Simulation summary

Q: What does r2SCAN meta-GGA give for rhombohedral CaAl₂As₂O₇ [R32]?
A: The depth of the self-trapped electron's level is 2.97 eV and the electron self-trapping energy is 0.96 eV.

Task: estimate the r2SCAN meta-GGA result for γ-tristrontium tungstate.
Answer: depth of the self-trapped electron's level 1.67 eV and electron self-trapping energy 0.64 eV